Formula & Symmetry & Functional & Average volume per atom [Å³/atom] \\
\hline
HgF$_2$·H$_2$O & No. 8 & r²SCAN+rVV10 & 11 \\